[vdW-DF-cx] spinel NiCr2O4 (Fd-3m): energy of formation = -1.67 eV per atom [experiment: formation enthalpy = -1375.7 kJ/mol (cubic, 298 K)]
[r²SCAN with spin–orbit coupling] AlSnSe2 (I4/mcm) (remark: The undoped crystal's own electrons and holes change the coefficient by 10 μV/K or more up to 10²¹ per cm³ at 300 K, up to 10²¹ at 600 K and up to 10²¹ at 900 K, and the second set's often at heavier doping and lower temperature too. Those values, of which some even have their sign reversed, hang on the overlap, and on giving electrons and holes the same relaxation time. r2SCAN can close a real gap. HSE06 gives these bands no gap): undoped conductivity over relaxation time (300 K) = 250 ×10¹⁸ per Ω m s, undoped conductivity over relaxation time (600 K) = 250 ×10¹⁸ per Ω m s, undoped conductivity over relaxation time (900 K) = 240 ×10¹⁸ per Ω m s